DFT results

compound, space group, case, functional, remark, result
hexagonal La2O3, P-3m1, Ge on La's site next to a vacancy of La, DFT-r2SCAN, the host may rearrange around Ge_La–v_La(0); Ge_La–v_La can rearrange into a lower defect; the host may rearrange around v_La(-1), binding energy E_b (energy released on pairing) for (Ge_{La}–V_{La})⁰ from Ge_{La}⁺¹ + V_{La}⁻¹ 0.58 eV
diamond cubic Si, Fd-3m, Bi on Si's site next to interstitial O, DFT-HSE06, -, binding energy E_b (energy released on pairing) for Fermi energy at the valence band edge -0.05 eV; binding energy E_b (energy released on pairing) for Fermi energy at mid-gap -0.05 eV; binding energy E_b (energy released on pairing) for Fermi energy at the conduction band edge -0.09 eV; binding energy E_b (energy released on pairing) for neutral defects -0.09 eV